First-principles data

An In_{Hg} center in AgAlHg₂S₄ (I4̄2m) (1 out of 8) was studied in PBEsol, where its theoretical widest gap near the Fermi level equals 0.457 eV and its theoretical gap between filled and empty levels equals 0.000 eV.
turquoise (CuAl₆(PO₄)₄(OH)₈·4H₂O) was studied in r2SCAN+U, where its site moments (Cu) equals 0.72 μB.
Within r²SCAN, Ca2In (Cmcm) (at 1.5 GPa) is found to have a density of 3.529 g/cm³, a mean distance to the nearest neighbour of 3.248 Å, a shortest distance from In to its first shell of neighbours of 3.151 Å and a longest distance from In to its first shell of neighbours of 3.977 Å.
PtAl4Si (R-3m) was studied in HSE06 (remark: doubtful: it includes the strain energy of another functional's geometry), where its formation energy equals -0.52 eV/atom.
NdSb (Fm-3m) was studied in r2SCAN+rVV10, where its formation energy equals -1.45 eV/atom. When NdSb (Fm-3m) is measured, the formation enthalpy is -58.8 kcal/mol (NaCl type).
Within HSE06, As₈Ge₄Mg₃Zn (P1) is found to have a volume of 24.3 Å³/atom.
CoLi₈O₆ (P6₃cm) was studied in r2SCAN+U and HSE06, where its elastic constant (C11) equals 146 GPa, its elastic constant (C12) equals 51.0 GPa, its elastic constant (C13) equals 45.4 GPa, its elastic constant (C33) equals 144 GPa and its elastic constant (C44) equals 57.2 GPa.
SnTa₈Ti (R3m) was studied in r²SCAN, where its formation energy equals -0.03 eV/atom.
RbLi3Pa4O12 (Im-3) was studied in r²SCAN, where its energy above hull equals 88 meV/atom, its cohesive energy equals 6.57 eV/atom, its density equals 7.28 g/cm³ and its formation energy with spin-orbit coupling equals -3.333 eV/atom.
Within HSE06+BSE, AlO₈RbSe₂ (P3̄m1) is found to have a binding energy of the lowest direct exciton of 1.661 eV and a refractive index at 589 nm with excitons of 1.696.
The (112̄3) surface plane of anti-NiAs-type BRh was studied in r²SCAN, where its work function equals 4.90 eV.
Within r²SCAN, AuPt (Cmmm) is found to have a states at the Fermi level per eV per atom of its element (Pt 5d) of 0.75 and a states at the Fermi level per eV per atom of its element (Au 5d) of 0.13.
Within HSE06 with spin–orbit coupling, CuInSiTe₄ (I4̄) is found to have a undoped carriers of each sign (900 K) of 8e+15 per cm³.
Within r2SCAN+rVV10, NaCaLaCl6 (P-31c) is found to have a field gradient Vzz (Cl) of -3.81 ×10²¹ V/m², a field gradient's asymmetry (Cl) of 0.32, a quadrupole coupling size (Cl) of 7.53 MHz and a highest NQR line (Cl) of 3.83 MHz.
Na₂Se₄TbY (P2/m) was studied in r2SCAN+rVV10, where its distance to the next valence band equals 0.00 eV.
Ag₂GeHgS₃Se (Cm) was studied in r²SCAN, where its bulk over shear modulus equals 3.43, its longitudinal sound speed equals 3.56 km/s, its transverse sound speed equals 1.63 km/s, its mean sound speed equals 1.84 km/s, its Debye temperature equals 190 K and its minimum lattice thermal conductivity equals 0.46 W/(m K).
Within r2SCAN+U, Ce2Br5F2 (Cmmm) is found to have a site moments (Ce) of 0.55 μB.
Within PET-OMAD, Reuss's bound at 300 K, on a structure that the potential relaxed and DFT didn't, GaNTi₂ MAX phase is found to have a bulk modulus of 141 GPa. Experiment gives it a bulk modulus of 189 GPa (hexagonal, fit to compression data up to about 50 GPa).
Within r2SCAN with spin–orbit coupling, CoMgNi₁₄ (Amm2) is found to have a spin magnetisation of 0.76 T.
Within r2SCAN+rVV10, Br₇Hg₂K₂Rb (I4/mmm) is found to have a mean Bader basin volume (Rb) of 31.1 Å³, a mean Bader basin volume (K) of 24.2 Å³, a mean Bader basin volume (Hg) of 20.2 Å³ and a mean Bader basin volume (Br) of 40.0 Å³.
Within PBEsol, InN₅Sc₃Y (Imm2) is found to have a lowest optical phonon at the zone centre (negative if imaginary) of 101.1 cm⁻¹.
Within PBEsol, Ge₄Nb₂TaZr₃ (P2/m) is found to have a formation energy of -0.71 eV/atom.
BaPd₃Sn₂ (P6mm) was studied in r²SCAN, where its shear modulus equals 26.8 GPa, its Young's modulus equals 72.9 GPa, its Poisson ratio equals 0.36, its density equals 8.51 g/cm³, its hydrostatic bulk modulus equals 82.3 GPa and its universal anisotropy index equals 0.34.
Nb3Te4 (P63/m) was studied in r2SCAN+rVV10, where its field gradient Vzz (Nb) equals -3.42 ×10²¹ V/m², its field gradient's asymmetry (Nb) equals 0.53, its quadrupole coupling size (Nb) equals 26.5 MHz and its highest NQR line (Nb) equals 4.31 MHz.